Simulation summary

## AlTaZrC in P$\bar{6}$m2, No. 187
r2SCAN results
unscreened free-electron (Drude) plasma energy: 3.50 eV
smallest principal Drude plasma energy ħω_p: 2.94 eV
lowest plasmon energy: 18.60 eV
solar absorptivity of the opaque material: 48 %
VLT (10 nm film): 27 %
bandwidth of hyperbolic dispersion: 0.00 eV

## TiCs$_2$F$_6$ in Fm$\bar{3}$m, No. 225
r2SCAN results
distance between the nearest titanium and fluorine atoms: 1.87 Å
distance between the nearest cesium and fluorine atoms: 3.22 Å

## AlVZr in P4mm, No. 99
r2SCAN results
ω$_p$: 2.75 eV
rms band velocity at the Fermi level: 2.93 ×10⁵ m/s
product of resistivity and mean free path: 20.5 ×10⁻¹⁶ Ω m²
ω$_p$,min: 1.63 eV
largest principal plasma frequency: 3.16 eV
resistivity × MFP along the best axis: 16.0 ×10⁻¹⁶ Ω m²

## Ta$_6$C$_5$Te in P$\bar{3}$m1, No. 164
r2SCAN results
ρ: 13.98 g/cm^3
E$_{coh}$: 7.90 eV per atom
DOS(E$_F$): 0.276 per eV per atom

## Cu2ZnSiS2Te2 in C2, +1.5% biaxial strain in the (001) plane
PET-MAD-S 1.6 (machine-learned potential) results
frequency of the lowest Γ-point optical mode (negative values denote imaginary frequencies): 71.50 1/cm

## LuCuSn in P63mc
PBEsol results
electronic density of states near the Fermi level (within about 0.2 eV): 0.155 states/eV per atom

## Ni$_7$Fe$_3$ in C2/m, No. 12
r2SCAN results
⟨q$_{Bader}$⟩(Fe): 0.47 e
⟨q$_{Bader}$⟩(Ni): -0.20 e

## Ca2Sn in Pnma, Li on Ca's site, site 4c at 0.16 0.25 0.57
HSE06 results
(0/-) acceptor level above the valence band: 0.00 eV
(0/-) acceptor level below the conduction band: 0.39 eV

## SnZnNd in P6$_3$/mmc, No. 194
r2SCAN results
second-order elastic constant C$_{11}$: 145 GPa
second-order elastic constant C$_{12}$: 40.6 GPa
second-order elastic constant C$_{13}$: 43.6 GPa
second-order elastic constant C$_{33}$: 82.9 GPa
second-order elastic constant C$_{44}$: 57.6 GPa

## InAg$_5$Sr$_{12}$ in Immm, No. 71
r2SCAN results
resistivity–mean free path product along the worst axis: 56.1 ×10⁻¹⁶ Ω m²

## Ga$_2$SrTe$_2$Se$_2$ in Cccm, No. 66
r2SCAN+rVV10 shifted to the HSE06 gap results
computed excess of the optical onset over the energy gap: 0.90 eV
energy at which direct absorption first reaches 10 per micrometre: 2.79 eV
optical absorption coefficient for vertical transitions at a wavelength of 589 nm: 0.017 per μm
photovoltaic efficiency limit of a 0.5 μm film from direct optical transitions: 6.4 %

## AlGaAg$_2$Te$_4$ in I$\bar{4}$, No. 82, gallium antisite on the aluminum site, in the growth that favours it most
r2SCAN+rVV10 with HSE06 band edges results
defect formation energy with E$_F$ halfway between the VBM and CBM: -0.01 eV

## ordered Ga$_{1.5}$Al$_{0.5}$O$_3$ in R$\bar{3}$, No. 148
r2SCAN results
remark: without LO-TO splitting
highest Γ-point phonon frequency: 741 1/cm

## AcPb$_2$IClF$_5$ in C2, No. 5
r2SCAN+rVV10 results
ρ: 7.74 g/cm^3
energy relative to the most stable decomposition products: 45 meV/atom
E$_{coh}$: 4.66 eV per atom

## TiZr$_3$Hf$_3$N$_7$ in I4mm, No. 107, carbon incorporated on the nitrogen sublattice (site 5 of 7), 7.14% C
HISS results
electronic density of states near the Fermi level (within about 0.4 eV): 0.264 states/eV per atom

## ZnIrRhHf in F$\bar{4}$3m, No. 216
r2SCAN results
ħω_ph at 50% of cumulative ρ(77 K): 12 meV